GaTe (R-3m) was studied in rVV10, where its volume of the unit cell (hexagonal axes) equals 380.3 Å³, its number of formula units Z equals 6 and its volume per atom equals 31.69 Å³. Within r2SCAN+D4, ZnAs<sub>2</sub>O<sub>3</sub>Cl<sub>2</sub> (Pnma, orthorhombic) is found to have a volume of the unit cell of 558.4 Å³ and a number of formula units Z of 4. Within GGA-PBEsol, InSnCu2 (P-6m2) is found to have a volume of the unit cell of 72.65 Å³ and a number of formula units Z of 1. GaTlTe<sub>2</sub> (I4/mcm, tetragonal) was studied in vdW-DF-cx, where its volume of the unit cell (16 atoms) equals 476.5 Å³. Within GGA-PBEsol, HgCd<sub>3</sub>S<sub>4</sub> (P-43m, cubic) is found to have a volume of the unit cell (8 atoms) of 199.8 Å³. Within r2SCAN+rVV10, VSn<sub>2</sub>O<sub>4</sub>F (P2<sub>1</sub>/c, monoclinic) is found to have a volume of the unit cell of 851.8 Å³, a number of atoms in the cell of 64 and a volume per atom of 13.31 Å³. Within MACE-MPA-0 (machine-learned potential), SnCSi<sub>10</sub> (Pm, monoclinic) is found to have a volume of the unit cell of 235.2 Å³, a number of atoms in the cell of 12 and a volume per atom of 19.60 Å³. IrSe<sub>2</sub> (P4<sub>2</sub>/mnm, tetragonal) was studied in TM, where its volume of the unit cell equals 122.9 Å³ and its number of atoms in the cell equals 6. Within PET-OMat-S (machine-learned potential), Ga<sub>2</sub>In<sub>2</sub>PAs<sub>3</sub> (Pmm2, orthorhombic) is found to have a volume of the unit cell of 206.8 Å³, a number of formula units Z of 1 and a volume per atom of 25.86 Å³. Ta2W2S5Se3 (Pm) was studied in PBE+D3(BJ), where its volume of the unit cell (12 atoms) equals 228.6 Å³ and its volume per atom equals 19.05 Å³. Within PBE+U, Sn<sub>4</sub>Pd<sub>5</sub>Eu<sub>2</sub> (Cmce, orthorhombic) is found to have a volume of the unit cell (44 atoms) of 1034 Å³ and a volume per atom of 23.49 Å³. Sc6ReO12 (R-3) was studied in r²SCAN, where its volume of the unit cell (hexagonal axes) equals 644.7 Å³, its number of atoms in the cell equals 57 and its volume per atom equals 11.31 Å³. Within MACE-MPA-0+D3(BJ) (machine-learned potential), BaAs<sub>2</sub>Nb<sub>2</sub>O<sub>9</sub> (I4/mmm, tetragonal) is found to have a volume of the unit cell (28 atoms) of 371.6 Å³. In<sub>2</sub>AgAuCu (P3m1, trigonal) was studied in r²SCAN, where its volume of the unit cell equals 97.77 Å³, its number of formula units Z equals 1 and its volume per atom equals 19.55 Å³. Within r²SCAN, ZnC<sub>4</sub>H<sub>4</sub>S<sub>4</sub> (C2, monoclinic) is found to have a volume of the unit cell (Z = 2) of 435.6 Å³. Na<sub>3</sub>SbO<sub>4</sub> (P-43n, cubic) was studied in r²SCAN, where its volume of the unit cell (16 atoms) equals 237.6 Å³. CaGe<sub>2</sub>O<sub>5</sub> (Cmce, orthorhombic) was studied in r²SCAN, where its volume of the unit cell (64 atoms) equals 698.9 Å³. Within r²SCAN, NiRb<sub>3</sub>F<sub>7</sub> (P4/mbm, tetragonal) is found to have a volume of the unit cell (Z = 2) of 367.0 Å³. Within GGA-PBEsol, InGa2B2As5 (R3m) is found to have a volume of the unit cell (hexagonal axes, 30 atoms) of 596.8 Å³. B2NP (Cm) was studied in MACE-MPA-0 (machine-learned potential), where its volume of the unit cell equals 78.80 Å³, its number of formula units Z equals 2 and its volume per atom equals 9.850 Å³. Within r2SCAN-L, Bi2Hg3S2Cl8 (C2/m) is found to have a volume of the unit cell of 821.4 Å³ and a number of atoms in the cell of 30. Within MACE-MPA-0 (machine-learned potential), Sn<sub>4</sub>GeSi<sub>3</sub> (P3m1, trigonal) is found to have a volume of the unit cell of 222.3 Å³ and a number of formula units Z of 1. SnLaO (P4/nmm, tetragonal) was studied in HSE06, where its volume of the unit cell (6 atoms) equals 139.8 Å³. Na<sub>2</sub>N (Cmm2, orthorhombic) was studied in rev-vdW-DF2, where its volume of the unit cell (24 atoms) equals 573.4 Å³. Pb<sub>3</sub>SeTe<sub>2</sub> (P-3m1, trigonal) was studied in LDA, where its volume of the unit cell equals 181.8 Å³ and its number of formula units Z equals 1. IrFe<sub>3</sub>O<sub>6</sub> (Ia-3, cubic) was studied in r²SCAN, where its volume of the unit cell equals 840.8 Å³, its number of formula units Z equals 8 and its volume per atom equals 10.51 Å³. Within PET-OMat-S+D3(BJ) (machine-learned potential), CdCl<sub>2</sub> (R-3m, rhombohedral) is found to have a volume of the unit cell (hexagonal axes) of 226.8 Å³ and a number of atoms in the cell of 9. Al<sub>2</sub>Au<sub>2</sub>YK (Cm, monoclinic) was studied in PET-OMat-S (machine-learned potential), where its volume of the unit cell equals 275.6 Å³ and its number of atoms in the cell equals 12. GaLaSe<sub>2</sub> (Pm, monoclinic) was studied in r²SCAN, where its volume of the unit cell equals 99.92 Å³ and its number of atoms in the cell equals 4. Ga<sub>3</sub>Mg<sub>5</sub> (I4/mcm, tetragonal) was studied in r²SCAN, where its volume of the unit cell (Z = 4) equals 633.0 Å³. cubic Ag<sub>2</sub>O (Pn-3m, cubic) was studied in GGA-PBE, where its volume of the unit cell (6 atoms) equals 111.3 Å³ and its volume per atom equals 18.55 Å³. CsCl-type RuSc was studied in GGA-PBEsol, where its volume of the unit cell (2 atoms) equals 31.71 Å³ and its volume per atom equals 15.85 Å³.